Computed values

DFT-HSE06 gives chalcopyrite CuInTe2(110) with a tetragonal InGaSb2(100) [zincblende (110)] overlayer (remark: not checked against measurements) a ΔE_v (InGaSb2 relative to CuInTe2) of 0.40 eV and a ΔE_c (InGaSb2 relative to CuInTe2) of -0.32 eV. r2SCAN+rVV10 with HSE06 band edges predicts that Fd-3m ZnRh2O4(110) on Fm-3m AgBr(110), fit 2 has a ΔE_v (ZnRh2O4 relative to AgBr) of -0.0153 eV and a ΔE_c (ZnRh2O4 relative to AgBr) of 0.975 eV. r2SCAN+rVV10 with HSE06 band edges gives cubic Bi4Si3O12(110) with a cubic InAs(110) overlayer a ΔE_v (InAs relative to Bi4Si3O12) of 2.60 eV and a ΔE_c (InAs relative to Bi4Si3O12) of -1.95 eV. r2SCAN+rVV10 with HSE06 band edges predicts that tetragonal Cu2ZnGeS4(001) with a cubic In2O3(100) overlayer has a ΔE_v (In2O3 relative to Cu2ZnGeS4) of -2.14 eV and a ΔE_c (In2O3 relative to Cu2ZnGeS4) of -1.20 eV. r2SCAN+rVV10 with HSE06 band edges predicts that trigonal CaMg2Sb2(0001) with a triclinic Bi4O7(010) overlayer has a ΔE_v (Bi4O7 relative to CaMg2Sb2) of -1.55 eV and a ΔE_c (Bi4O7 relative to CaMg2Sb2) of -0.64 eV. r2SCAN+rVV10 with HSE06 band edges predicts that tetragonal AlInP2(001) [zincblende (100)] with a tetragonal Ba2HfS4(001) overlayer has a ΔE_v (Ba2HfS4 relative to AlInP2) of -1.32 eV and a ΔE_c (Ba2HfS4 relative to AlInP2) of -1.88 eV. r2SCAN+rVV10 with HSE06 band edges gives tetragonal InGaP2(100) [zincblende (110)] with a cubic GaAs(110) overlayer, coincidence cell 3 (remark: this method missed its lab check) a ΔE_v (GaAs relative to InGaP2) of 0.38 eV and a ΔE_c (GaAs relative to InGaP2) of -0.09 eV. Experimentally, the interface of GaAs with In0.5Ga0.5P has a valence band offset of 0.29 eV (GaAs's edge is the higher) and a conduction band offset of 0.19 eV (In0.5Ga0.5P's edge is the higher). r2SCAN+rVV10 with HSE06 band edges gives cubic InSb(111)A with a cubic Na2S(111) overlayer, coincidence cell 2 a ΔE_v (Na2S relative to InSb) of -2.31 eV and a ΔE_c (Na2S relative to InSb) of 1.19 eV. r2SCAN+rVV10 with HSE06 band edges gives P-3m1 ZrS2(0001) on Fd-3m Si(111), fit 3 a ΔE_v (ZrS2 relative to Si) of -1.00 eV and a ΔE_c (ZrS2 relative to Si) of -0.445 eV. r2SCAN+rVV10 with HSE06 band edges gives cubic GaP(110) with a chalcopyrite AgGaTe2(101) overlayer a ΔE_v (AgGaTe2 relative to GaP) of 0.328 eV and a ΔE_c (AgGaTe2 relative to GaP) of -0.826 eV. r2SCAN+rVV10 with HSE06 band edges predicts that Fm-3m HfO2(111) on C2/m ZnV2O6(201) has a ΔE_v (HfO2 relative to ZnV2O6) of 0.09 eV and a ΔE_c (HfO2 relative to ZnV2O6) of 1.94 eV. r2SCAN+rVV10 with HSE06 band edges gives P63mc AlN(10-10) on P4bm Ba2TiSi2O8(110) a ΔE_v (AlN relative to Ba2TiSi2O8) of 1.60 eV and a ΔE_c (AlN relative to Ba2TiSi2O8) of 1.39 eV. r2SCAN+rVV10 with HSE06 band edges predicts that Fm-3m PbTe(100) on Fm-3m NdN(100) (remark: 4f levels left out) has a ΔE_v (PbTe relative to NdN) of -0.115 eV and a ΔE_c (PbTe relative to NdN) of -0.225 eV. r2SCAN+rVV10 with HSE06 band edges gives B1 MgO(100) with a monoclinic Ag2SiS3(001) overlayer a ΔE_v (Ag2SiS3 relative to MgO) of 0.72 eV and a ΔE_c (Ag2SiS3 relative to MgO) of -3.47 eV. r2SCAN+rVV10 with HSE06 band edges gives orthorhombic LaRhO3(100) with a cubic GaN(110) overlayer a ΔE_v (GaN relative to LaRhO3) of -0.176 eV and a ΔE_c (GaN relative to LaRhO3) of 0.681 eV. r2SCAN+rVV10 with HSE06 band edges predicts that zinc-blende BN(110) with a monoclinic V2O5(001) overlayer has a ΔE_v (V2O5 relative to BN) of -1.44 eV and a ΔE_c (V2O5 relative to BN) of -4.40 eV. r2SCAN+rVV10 with HSE06 band edges gives zinc-blende BN(110) with a zircon-type HfSiO4(110) overlayer a ΔE_v (HfSiO4 relative to BN) of -2.88 eV and a ΔE_c (HfSiO4 relative to BN) of -1.38 eV. r2SCAN+rVV10 with HSE06 band edges gives orthorhombic CaSnO3(100) with a cubic GaP(110) overlayer a ΔE_v (GaP relative to CaSnO3) of 3.47 eV and a ΔE_c (GaP relative to CaSnO3) of 1.48 eV. r2SCAN+rVV10 with HSE06 band edges predicts that tetragonal ZnP2(001) with a tetragonal AgAlS2(101) overlayer has a ΔE_v (AgAlS2 relative to ZnP2) of -0.48 eV and a ΔE_c (AgAlS2 relative to ZnP2) of 0.59 eV. r2SCAN+rVV10 with HSE06 band edges predicts that cubic CaTe(100) with a cubic AlP(110) overlayer has a ΔE_v (AlP relative to CaTe) of -0.630 eV and a ΔE_c (AlP relative to CaTe) of -0.389 eV. r2SCAN+rVV10 with HSE06 band edges gives C2/m Ga2O3(100) on P-4m2 InGaAs2(100) [zincblende (110)], fit 2 a ΔE_v (Ga2O3 relative to InGaAs2) of -2.88 eV and a ΔE_c (Ga2O3 relative to InGaAs2) of 0.733 eV. r2SCAN+rVV10 with HSE06 band edges predicts that orthorhombic BaAu2P4(111) with a tetragonal Cu2ZnSiTe4(103) overlayer has a ΔE_v (Cu2ZnSiTe4 relative to BaAu2P4) of -0.05 eV and a ΔE_c (Cu2ZnSiTe4 relative to BaAu2P4) of 0.06 eV. r2SCAN+rVV10 with HSE06 band edges predicts that monoclinic TaON(100) with a trigonal SrSb2O6(10-12) overlayer has a ΔE_v (SrSb2O6 relative to TaON) of -1.62 eV and a ΔE_c (SrSb2O6 relative to TaON) of 0.155 eV. r2SCAN+rVV10 with HSE06 band edges gives tetragonal CdZnTe2(112) [zincblende (110)] with a rhombohedral double perovskite Ba2BiSbO6(10-14) overlayer a ΔE_v (Ba2BiSbO6 relative to CdZnTe2) of -1.32 eV. r2SCAN+rVV10 with HSE06 band edges predicts that orthorhombic SrZrO3(010) with a tetragonal Ga2AsP(100) [zincblende (110)] overlayer has a ΔE_v (Ga2AsP relative to SrZrO3) of 3.41 eV and a ΔE_c (Ga2AsP relative to SrZrO3) of -0.13 eV. r2SCAN+rVV10 with HSE06 band edges gives tetragonal Si3Ge(112) [diamond structure (110)] with a cubic LaAlO3(110) overlayer a ΔE_v (LaAlO3 relative to Si3Ge) of -4.61 eV and a ΔE_c (LaAlO3 relative to Si3Ge) of -0.56 eV. r2SCAN+rVV10 with HSE06 band edges predicts that I4mm BaSrTi2O6(100) [perovskite (110)] on F-43m InSb(110) has a ΔE_v (BaSrTi2O6 relative to InSb) of -3.30 eV and a ΔE_c (BaSrTi2O6 relative to InSb) of -0.08 eV. DFT-HSE06 gives P-4m2 Ga2AsP(100) [zincblende (110)] on P-4m2 InGaP2(112) [zincblende (110)], fit 3 (remark: not checked against measurements) a ΔE_v (Ga2AsP relative to InGaP2) of 0.16 eV and a ΔE_c (Ga2AsP relative to InGaP2) of 0.13 eV. r2SCAN+rVV10 with HSE06 band edges predicts that cubic CdSe(110) with a spinel ZnRh2O4(110) overlayer has a ΔE_v (ZnRh2O4 relative to CdSe) of 0.05 eV and a ΔE_c (ZnRh2O4 relative to CdSe) of 1.59 eV. r2SCAN+rVV10 with HSE06 band edges gives orthorhombic Ag3AsS4(010) with a tetragonal AgAlS2(101) overlayer a ΔE_v (AgAlS2 relative to Ag3AsS4) of -0.19 eV and a ΔE_c (AgAlS2 relative to Ag3AsS4) of 1.41 eV. r2SCAN+rVV10 with HSE06 band edges gives cubic Ge(111) with a cubic CeO2(111) overlayer a ΔE_v (CeO2 relative to Ge) of -2.06 eV and a ΔE_c (CeO2 relative to Ge) of 0.75 eV. r2SCAN+rVV10 with HSE06 band edges gives cubic K2Pt(110) with an orthorhombic RbO(011) overlayer a ΔE_v (RbO relative to K2Pt) of 0.00 eV and a ΔE_c (RbO relative to K2Pt) of 1.67 eV.